First-principles data

r2SCAN gives CaEuAgSi3 (Fmmm, No. 69) a formation energy of -0.56 eV/atom.